Computed values

Task: estimate the r2SCAN meta-GGA result for PrGa2 in #191.
Answer: unit cell volume 68.79 Å³ and number of atoms in the cell 3

Task: estimate the r2SCAN meta-GGA result for GaMoO2 in P2/c.
Answer: unit-cell volume 92.48 Å³ and number of formula units Z 2

Q: What does DFT (PBEsol) give for ordered SrS0.5Se0.5 in #123?
A: The cell volume (4 atoms) is 112.7 Å³.

Task: estimate the DFT-LDA result for WMoS4 in #187.
Answer: conventional cell volume 101.7 Å³ and number of formula units Z 1

Q: What does r2SCAN meta-GGA give for BaSbO3 in C2/m?
A: The unit cell volume is 305.2 Å³, the number of atoms in the cell is 20 and the volume per atom is 15.26 Å³.

Q: What does r2SCAN meta-GGA give for Na2Mg(CO3)2 in #148?
A: The unit cell volume (hexagonal axes, Z = 3) is 341.9 Å³.

Task: estimate the r2SCAN meta-GGA result for Ca3Zr2O4 in P-3m1.
Answer: unit cell volume (9 atoms) 130.0 Å³

Q: What does r2SCAN meta-GGA give for SrCo2C2 in I4/mmm?
A: The conventional cell volume (10 atoms) is 122.5 Å³.

Task: estimate the r2SCAN+rVV10 result for Cd2Ge2As3P in #5.
Answer: conventional cell volume 387.2 Å³ and number of formula units Z 2

Q: What does r2SCAN+rVV10 give for ThTe2 in #62?
A: The unit cell volume is 378.1 Å³, the number of formula units Z is 4 and the volume per atom is 31.51 Å³.

Q: What does HISS give for Fe6TlGe in P4/mmm (remark: doubtful: it relaxed to a cell whose proportions differ from the given one's by over 8%)?
A: The volume of the unit cell is 116.6 Å³ and the number of formula units Z is 1.

Q: What does r2SCAN+rVV10 give for CsRbZrTe3 in #15?
A: The unit cell volume (24 atoms) is 1013 Å³.

Task: estimate the r2SCAN+U result for Li3V2O4F2 in P21/m.
Answer: unit cell volume 227.5 Å³ and number of formula units Z 2

Q: What does BEEF-vdW give for cubic SrWO3?
A: The unit-cell volume (Z = 1) is 65.47 Å³.

Q: What does PET-OMat-S+D3(BJ) (machine-learned potential) give for Mg3HgSe2Te2 in #160?
A: The cell volume (hexagonal axes, 24 atoms) is 715.7 Å³.

Q: What does r2SCAN meta-GGA give for Na2SrPb2Te4 in #166?
A: The volume of the conventional unit cell (hexagonal axes) is 933.1 Å³, the number of atoms in the cell is 27 and the volume per atom is 34.56 Å³.

Task: estimate the DFT (PBE) result for Na2Bi2S3Se in #44.
Answer: cell volume V (16 atoms) 396.4 Å³

Q: What does DFT (PBEsol) give for In3Au2Sb5 in C2/m?
A: The unit-cell volume (Z = 2) is 510.1 Å³.

Task: estimate the HISS result for W2Au in #12.
Answer: cell volume V 195.5 Å³ and number of atoms in the cell 12

Task: estimate the r2SCAN meta-GGA result for ErTiSi in #129.
Answer: cell volume 120.5 Å³ and number of formula units Z 2

Q: What does SevenNet-0 (machine-learned potential) give for CuSn4AuBi4 in C2?
A: The conventional cell volume is 559.4 Å³ and the number of atoms in the cell is 20.

Task: estimate the HSE06 hybrid DFT result for NaAgCdGeSe4 in #82.
Answer: cell volume V (16 atoms) 444.0 Å³

Q: What does r2SCAN meta-GGA give for K2AuTeO6 in C2/m?
A: The volume of the conventional unit cell is 303.6 Å³ and the number of atoms in the cell is 20.

Task: estimate the r2SCAN meta-GGA result for BiGaO3 in Amm2.
Answer: cell volume (Z = 2) 137.6 Å³